DFT results

monoclinic La₂MnSi₂ (space group C2/m)
functional: r²SCAN
field gradient Vzz (Mn): 1.13 ×10²¹ V/m²
field gradient's asymmetry (Mn): 0.28
quadrupole coupling size (Mn): 9.05 MHz
highest NQR line (Mn): 2.67 MHz

tetragonal YCoIrGe₂ (space group I-4m2)
functional: r²SCAN
field gradient Vzz (Ge): 4.95 ×10²¹ V/m²
field gradient's asymmetry (Ge): 0.68
quadrupole coupling size (Ge): 23.4 MHz
highest NQR line (Ge): 3.76 MHz

Sn2TeBr2 (space group R-3m)
functional: r2SCAN+rVV10
field gradient Vzz (Sn): 0.69 ×10²¹ V/m²
field gradient's asymmetry (Sn): 0.00
field gradient Vzz (Te): 4.21 ×10²¹ V/m²
field gradient's asymmetry (Te): 0.00
field gradient Vzz (Br): -3.79 ×10²¹ V/m²
field gradient's asymmetry (Br): 0.00

trigonal SrGe₄O₉ (space group P321)
functional: r²SCAN
field gradient Vzz (Sr): 8.18 ×10²¹ V/m²
field gradient's asymmetry (Sr): 0.69
quadrupole coupling size (Sr): 60.3 MHz
highest NQR line (Sr): 9.66 MHz

Ti3NbFe (space group C2/m)
functional: r²SCAN
field gradient Vzz (Nb): 4.39 ×10²¹ V/m²
field gradient's asymmetry (Nb): 0.51
quadrupole coupling size (Nb): 33.9 MHz
highest NQR line (Nb): 5.54 MHz

monoclinic Ag₃ZnF₇ (space group Cm)
functional: r²SCAN
field gradient Vzz (Zn): 3.55 ×10²¹ V/m²
field gradient's asymmetry (Zn): 0.10
quadrupole coupling size (Zn): 10.5 MHz
highest NQR line (Zn): 3.13 MHz

Y2Rh5ZnGa2 (space group P4/mbm)
functional: r²SCAN
field gradient Vzz (Ga): -2.86 ×10²¹ V/m²
field gradient's asymmetry (Ga): 0.35
quadrupole coupling size (Ga): 11.8 MHz
highest NQR line (Ga): 6.03 MHz

tetragonal Pt₂MnIn (space group I4/mmm)
functional: r²SCAN
field gradient Vzz (Mn): -2.09 ×10²¹ V/m²
field gradient's asymmetry (Mn): 0.00
quadrupole coupling size (Mn): 16.6 MHz
highest NQR line (Mn): 4.99 MHz
field gradient Vzz (In): -2.64 ×10²¹ V/m²
field gradient's asymmetry (In): 0.00

tetragonal Fe₂TeSe (space group P4mm)
functional: r2SCAN+rVV10
field gradient Vzz (Fe): 4.63 ×10²¹ V/m²
field gradient's asymmetry (Fe): 0.80
field gradient Vzz (Se): 4.69 ×10²¹ V/m²
field gradient's asymmetry (Se): 0.61

tetragonal Na₂LiCuO₂ (space group P4₂/mnm)
functional: r²SCAN
field gradient Vzz (Na): -0.74 ×10²¹ V/m²
field gradient's asymmetry (Na): 0.00
quadrupole coupling size (Na): 1.87 MHz
highest NQR line (Na): 0.936 MHz
field gradient Vzz (Li): -0.67 ×10²¹ V/m²
field gradient's asymmetry (Li): 0.11

orthorhombic La₂TaNbN₅ (space group Cmc2₁)
functional: r²SCAN
field gradient Vzz (Ta): 14.6 ×10²¹ V/m²
field gradient's asymmetry (Ta): 0.90
quadrupole coupling size (Ta): 1122 MHz
highest NQR line (Ta): 220 MHz
field gradient Vzz (Nb): 6.76 ×10²¹ V/m²
field gradient's asymmetry (Nb): 0.35

Ni4PdAl5 (space group P4/mmm)
functional: r²SCAN
field gradient Vzz (Pd): 2.78 ×10²¹ V/m²
field gradient's asymmetry (Pd): 0.00
quadrupole coupling size (Pd): 44.4 MHz
highest NQR line (Pd): 13.3 MHz